Simulation summary

Crystal & Space group & Functional & Result \\
\hline
HfTiTaN3 & P3m1 & GGA-PBE & unit cell volume 63.79 Å³; number of atoms in the cell 6 \\
Cs$_{2}$RbIrCl$_{6}$ & No. 225 & r²SCAN & unit cell volume 1274 Å³; number of atoms in the cell 40; volume per atom 31.84 Å³ \\
Ti$_{2}$RuAl & No. 51 & GGA-PBEsol & unit cell volume 118.5 Å³; number of atoms in the cell 8; volume per atom 14.81 Å³ \\
PdPtNiTe$_{6}$ & No. 149 & MACE-MPA-0 (machine-learned potential) & unit cell volume 226.0 Å³; number of atoms in the cell 9; volume per atom 25.11 Å³ \\
In$_{7}$P$_{4}$Sb$_{3}$ & No. 160 & r²SCAN & unit cell volume (hexagonal axes, Z = 3) 1245 Å³ \\
Th$_{7}$B$_{2}$C$_{3}$ & No. 6 & r²SCAN & unit cell volume (12 atoms) 262.0 Å³; volume per atom 21.83 Å³ \\
Li$_{4}$Ba$_{2}$TlBi$_{3}$ & No. 115 & r²SCAN+rVV10 & unit cell volume (Z = 1) 278.8 Å³ \\
ordered GaP$_{0.25}$As$_{0.75}$ & No. 25 & GGA-PBEsol & unit cell volume (8 atoms) 175.8 Å³ \\
BaIrIn$_{4}$ & No. 51 & r²SCAN & unit cell volume 307.8 Å³; number of atoms in the cell 12; volume per atom 25.65 Å³ \\
Na$_{3}$NbO$_{4}$ & No. 215 & r²SCAN & unit cell volume (Z = 1) 126.2 Å³; volume per atom 15.78 Å³ \\
Mo4CuGeC2 & P-6m2 & HSE & unit cell volume 103.0 Å³; number of formula units Z 1 \\
CrInO4 & P-3m1 & r²SCAN & unit cell volume 193.5 Å³; number of formula units Z 2 \\
Cd$_{3}$HgSTe$_{3}$ & No. 156 & PET-MAD-S 1.6+D3(BJ) (machine-learned potential) & unit cell volume 256.6 Å³; number of atoms in the cell 8 \\
CeAu4ZnGa & P42/mmc & GGA-PBEsol & unit cell volume (14 atoms) 257.0 Å³ \\
HgRu$_{2}$P & No. 63 & r²SCAN & unit cell volume (16 atoms) 249.9 Å³ \\
NaLiCuOF$_{2}$ & No. 139 & r²SCAN & unit cell volume 258.5 Å³; number of formula units Z 4 \\